DFT results

compound	space group	functional	result	lab value
ordered Ge0.5Si0.5S2	I222	r2SCAN+rVV10	density ρ 2.53 g/cm³; ΔE vs. competing phases 29 meV/atom; cohesive energy 4.08 eV atom⁻¹	-
Ca6InO2Sb	Fm-3m	r²SCAN	density ρ 3.77 g/cm³; cohesive energy 4.10 eV atom⁻¹; density of states at the Fermi level 0.017 per eV per atom	-
CoO2	I-42d	r2SCAN+U	density ρ 2.65 g/cm³	-
AgCuZnCl4	I-4	r²SCAN	density ρ 3.77 g/cm³; ΔE vs. competing phases 25 meV/atom; cohesive energy 2.82 eV atom⁻¹	-
CaFGe	R-3m	r²SCAN	density ρ 3.98 g/cm³; cohesive energy 4.62 eV atom⁻¹	-
HgZr3	Pm-3n	GGA-PBEsol	density ρ 9.38 g/cm³; density of states at the Fermi level 0.74 per eV per atom	-
NiNp	Fd-3m	r²SCAN	density ρ 16.41 g/cm³; ΔE vs. competing phases -42 meV/atom; cohesive energy 4.78 eV atom⁻¹	-
InLiO6Si2 pyroxene	-	r²SCAN	density ρ 4.04 g/cm³; ΔE vs. competing phases 0 meV/atom; cohesive energy 5.69 eV atom⁻¹	-
B2 AuY	Pm-3m	GGA-PBE	density ρ 10.13 g/cm³; ΔE vs. competing phases 29 meV/atom; cohesive energy 4.49 eV atom⁻¹; density of states at the Fermi level 0.56 per eV per atom	-
Sr2H2Se	I4/mmm	r²SCAN	density ρ 4.20 g/cm³; ΔE vs. competing phases 46 meV/atom; cohesive energy 3.46 eV atom⁻¹	-
LiNbO3	R-3c	GGA-PBE	density ρ 4.10 g/cm³; ΔE vs. competing phases 50 meV/atom; cohesive energy 6.12 eV atom⁻¹	LiNbO3 (R3c): density 4.64 g/cm³ (298 K)
scheelite-type CaF4Zn	-	r2SCAN+rVV10	density ρ 4.03 g/cm³; ΔE vs. competing phases 14 meV/atom; cohesive energy 4.68 eV atom⁻¹	-
CuMo3Se3	P63/m	r²SCAN	density ρ 6.48 g/cm³; ΔE vs. competing phases 105 meV/atom; cohesive energy 4.43 eV atom⁻¹	-
BaLiMnO3	C2/m	r2SCAN+U	density ρ 5.14 g/cm³	-
Cd2Cs	Pmmn	LDA	density ρ 5.65 g/cm³; density of states at the Fermi level 0.43 per eV per atom	-
NaSnSb	P63mc	r2SCAN+rVV10	density ρ 4.50 g/cm³; cohesive energy 2.72 eV atom⁻¹	-
SrGa3Te4	R-3m	r2SCAN+rVV10	density ρ 5.03 g/cm³; ΔE vs. competing phases 45 meV/atom; cohesive energy 3.41 eV atom⁻¹	-
Co5Pd	P4/nmm	r²SCAN	density ρ 9.51 g/cm³; cohesive energy 4.62 eV atom⁻¹; density of states at the Fermi level 0.89 per eV per atom	-
NiPtAl2	Fm-3m	r²SCAN	density ρ 9.71 g/cm³; ΔE vs. competing phases 40 meV/atom; cohesive energy 5.23 eV atom⁻¹; density of states at the Fermi level 0.37 per eV per atom	-
6H-I2Pb	-	r2SCAN+rVV10	density ρ 6.02 g/cm³; ΔE vs. competing phases -732 meV/atom; cohesive energy 2.74 eV atom⁻¹	I2Pb (P-3m1): density 6.16 g/cm³ (specific gravity), cohesive energy 1.97 eV per atom
LiBaAs	P-6m2	r2SCAN+rVV10	density ρ 4.53 g/cm³; ΔE vs. competing phases 44 meV/atom; cohesive energy 3.45 eV atom⁻¹	-
Rb2PbGeBr6	Pc	r²SCAN	density ρ 4.35 g/cm³; ΔE vs. competing phases 6 meV/atom; cohesive energy 2.94 eV atom⁻¹	-
TaC	P63/mmc	r²SCAN	density ρ 14.44 g/cm³; ΔE vs. competing phases 18 meV/atom; cohesive energy 8.45 eV atom⁻¹; density of states at the Fermi level 0.33 per eV per atom	TaC (cubic, Fm-3m): density 14.5 g/cm³ (293 K), cohesive energy 8.51 eV per atom (atomization energy from thermochemical data at 298 K)
LiLuTl2	P4/mmm	r²SCAN	density ρ 10.46 g/cm³; ΔE vs. competing phases -29 meV/atom; cohesive energy 2.85 eV atom⁻¹; density of states at the Fermi level 0.33 per eV per atom	-